Calculated properties

AlGa2LiTe3 in No. 13 | r²SCAN+rVV10 with independent particles and HSE06's gap | independent-particle electronic dielectric constant: 8.56 | theoretical maximum solar cell efficiency for a film 500 nm thick: 18.9 % | α(589 nm): 10.16 per μm